Calculated properties

r²SCAN+rVV10 run on Cu₂SiSe₃(010) [Cc] covered by MoO₃(100) [Pnma] finished: work of separation = 0.60 J m⁻², shortest nearest-neighbour distance across the interface = 1.67 Å, potential step due to the interface dipole = 1.46 eV
r²SCAN+rVV10 run on SnF₃(100) [Fm-3m] covered by CoCr₂O₄(100) [Fd-3m] finished: work of separation = 1.35 J m⁻², shortest nearest-neighbour distance across the interface = 1.95 Å
r²SCAN+rVV10 run on I41/amd Sn(100) on P4/mmm NbIr(101) finished: work of separation = 2.65 J m⁻², shortest nearest-neighbour distance across the interface = 2.59 Å, contact potential difference (CPD) = -0.165 eV
r²SCAN+rVV10 run on Pbcn BiVO4(010) on P43212 ZnP2(001) finished: work of separation = 0.84 J m⁻², shortest nearest-neighbour distance across the interface = 2.03 Å, potential step due to the interface dipole = 0.56 eV
r²SCAN+rVV10 run on MgAl₂C₂(10-11) [P-3m1] covered by BaMg₂P₂(10-11) [P-3m1] finished: work of separation = 0.823 J m⁻², shortest nearest-neighbour distance across the interface = 2.22 Å, potential step due to the interface dipole = -0.500 eV
r²SCAN+rVV10 run on Pmmm KAuO2(010) on C2/m Ga2O3(100) finished: work of separation = 0.36 J m⁻², shortest nearest-neighbour distance across the interface = 3.06 Å, potential step due to the interface dipole = -1.04 eV
r²SCAN+rVV10 run on ZnSe(110) [F-43m] covered by ScAl₃(110) [Pm-3m] (remark: this method failed a lab check: work of separation) finished: work of separation = 1.53 J m⁻²
r²SCAN+rVV10 run on ScN(100) [Fm-3m] covered by Bi(0001) [R-3m] (remark: this method failed a lab check: work of separation) finished: work of separation = 0.45 J m⁻²
r²SCAN+rVV10 run on NaF(001) (rock salt structure) with an Au(111) overlayer (remark: this method failed a lab check: a work of adhesion's change between two substrates) finished: work of separation = 0.39 J m⁻², effective work of adhesion min(W_sep, 2γ_metal) = 0.39 J m⁻², θ_c = 133 degrees
r²SCAN+rVV10 run on LiNbO₃(11−20) (lithium niobate structure) with an In(101) overlayer (remark: this method failed a lab check: a work of adhesion's change between two substrates) finished: work of separation = 0.480 J m⁻², effective work of adhesion min(W_sep, 2γ_metal) = 0.484 J m⁻², θ_c = 93.7 degrees
r²SCAN+rVV10 run on Pd-terminated PdCoO₂(0001) (delafossite structure) with a Mo(110) overlayer (remark: this method failed its lab check) finished: work of separation = 5.68 J m⁻², effective work of adhesion min(W_sep, 2γ_metal) = 5.68 J m⁻², θ_c = 47 degrees
r²SCAN+rVV10 run on AlSb(100) [F-43m] covered by KCl(100) [Fm-3m] finished: work of separation = 0.356 J m⁻², shortest nearest-neighbour distance across the interface = 2.44 Å, potential step due to the interface dipole = -2.12 eV
r²SCAN+rVV10 run on BeO(10−10) (wurtzite structure) with an AgMg(110) overlayer (remark: this method failed a lab check: a work of adhesion's change between two substrates) finished: work of separation = 0.960 J m⁻², effective work of adhesion min(W_sep, 2γ_metal) = 0.963 J m⁻², θ_c = 96.7 degrees
r²SCAN+rVV10 run on Im-3m W(110) on P-3m1 PdTe2(0001) finished: work of separation = 2.45 J m⁻², shortest nearest-neighbour distance across the interface = 2.67 Å, contact potential difference (CPD) = 0.09 eV
r²SCAN+rVV10 run on TaSe₃(001) [P2₁/m] covered by Zr₅Al₃C(10-10) [P6₃/mcm] finished: work of separation = 1.80 J m⁻², shortest nearest-neighbour distance across the interface = 2.34 Å, contact potential difference (CPD) = -0.96 eV
r²SCAN+rVV10 run on WSe₂(0001) [P6₃/mmc] covered by SnS₂(0001) [P-3m1] finished: work of separation = 0.263 J m⁻², shortest nearest-neighbour distance across the interface = 3.56 Å, potential step due to the interface dipole = 0.415 eV
r²SCAN+rVV10 run on Sr₃Sn₂O₇(100) [Cmcm] covered by InPS₄(100) [I-4] finished: work of separation = 0.279 J m⁻², shortest nearest-neighbour distance across the interface = 2.63 Å, potential step due to the interface dipole = 0.856 eV
r²SCAN+rVV10 run on Fm-3m Pb(111) on P63/mmc Os(0001) finished: work of separation = 2.54 J m⁻², shortest nearest-neighbour distance across the interface = 2.76 Å, contact potential difference (CPD) = -1.72 eV
r²SCAN+rVV10 run on BaTiO₃(100) [Amm2] covered by V(100) [Im-3m] (remark: this method failed a lab check: work of separation) finished: work of separation = 3.86 J m⁻²
r²SCAN+rVV10 run on I4/mcm Hf2Si(001) on Fm-3m Cu(100) finished: work of separation = 3.67 J m⁻², shortest nearest-neighbour distance across the interface = 2.59 Å, contact potential difference (CPD) = -0.156 eV
r²SCAN+rVV10 run on CaPdF₆(01-12) [R-3] covered by Pd₄Se(100) [P-42₁c] (remark: this method failed a lab check: work of separation) finished: work of separation = 1.53 J m⁻²
r²SCAN+rVV10 run on GeTe(11-20) [R3m] covered by CaO(100) [Fm-3m], lattice match 2 finished: work of separation = 0.515 J m⁻², shortest nearest-neighbour distance across the interface = 1.84 Å, potential step due to the interface dipole = -1.47 eV
r²SCAN+rVV10 run on Hf₃Al₃C₅(0001) [P6₃/mmc] covered by Ni(111) [Fm-3m] finished: work of separation = 3.78 J m⁻², shortest nearest-neighbour distance across the interface = 2.32 Å, contact potential difference (CPD) = 1.60 eV
r²SCAN+rVV10 run on NaN₃(01-12) [R-3m] covered by AuSn₄(110) [Ccce] (remark: this method failed a lab check: work of separation) finished: work of separation = 0.236 J m⁻²
r²SCAN+rVV10 run on LiCoO₂(10-14) [R-3m] covered by La₂O₃(110) [Ia-3] finished: work of separation = 1.12 J m⁻², shortest nearest-neighbour distance across the interface = 1.94 Å, potential step due to the interface dipole = -1.70 eV
r²SCAN+rVV10 run on Ta₂O₅(100) (B-type pentoxide structure) with a Pb(111) overlayer (remark: this method failed a lab check: a work of adhesion's change between two substrates) finished: work of separation = 0.42 J m⁻², effective work of adhesion min(W_sep, 2γ_metal) = 0.42 J m⁻², θ_c = 95 degrees
r²SCAN+rVV10 run on Ca(111) on TaC(001) (rock salt structure) finished: work of separation = 1.78 J m⁻², effective work of adhesion min(W_sep, 2γ_metal) = 1.12 J m⁻², θ_c = 0 degrees, metal–substrate distance = 2.44 Å
r²SCAN+rVV10 run on Na₄OI₂(001) [I4/mmm] covered by SnS₂(0001) [P-3m1] finished: work of separation = 0.196 J m⁻², shortest nearest-neighbour distance across the interface = 3.63 Å, potential step due to the interface dipole = 0.818 eV
r²SCAN+rVV10 run on Im-3m Ta(110) on Cc Cu2SiS3(010) (remark: this method failed a lab check: work of separation) finished: work of separation = 3.07 J m⁻²
r²SCAN+rVV10 run on SnTe(100) [Fm-3m] covered by Ca₃PN(100) [Pm-3m], lattice match 3 finished: work of separation = 1.33 J m⁻², shortest nearest-neighbour distance across the interface = 2.11 Å, potential step due to the interface dipole = -1.71 eV
r²SCAN+rVV10 run on CaWO₄(001) (scheelite structure) with a Pt(111) overlayer (remark: this method failed a lab check: a work of adhesion's change between two substrates) finished: work of separation = 0.64 J m⁻², effective work of adhesion min(W_sep, 2γ_metal) = 0.64 J m⁻², θ_c = 134 degrees
r²SCAN+rVV10 run on PbBi₂S₄(100) [Pnma] covered by Ag(110) [Fm-3m] (remark: this method failed a lab check: work of separation) finished: work of separation = 0.977 J m⁻²